formula & space group & functional & remark & average electron effective mass [m0] \\
\hline
C$_{16}$H$_{10}$HgN$_{4}$S$_{4}$ & C2 & r²SCAN+rVV10 & - & 0.70 \\
LiNbO3-type magnesium metasilicate & - & DFT (PBEsol) & - & 0.43 \\
Hg2InF8 & C2/m & r²SCAN+rVV10 & - & 2.50 \\
magnesium selenide & P6$_{3}$/m & r²SCAN+rVV10 & - & 0.28 \\
Zn4S2SeTe & Cm & optB86b-vdW & - & 0.13 \\
lithium scandium oxide & R$\bar{3}$m & HSE06 hybrid DFT & - & 0.58 \\
ordered Mg$_{0.5}$Zn$_{0.5}$PbTe$_{2}$ & P3m1 & mTASK & - & 0.44 \\
BiLi$_{9}$Sb$_{2}$ & Immm & DFT (PBEsol) & doubtful & 0.36 \\